First-principles data

Task: estimate the r²SCAN result for alpha-molybdenum(VI) oxide (space group Pnma).
Answer: cohesive energy (E_c) 5.56 eV atom⁻¹
In experiments on it, the cohesive energy is 5.5367 eV per atom (rhombic, 0 K).

Q: What does RPA give for B2 TiCo (on the r2SCAN structure)?
A: The cohesive energy (E_c) is 4.72 eV atom⁻¹.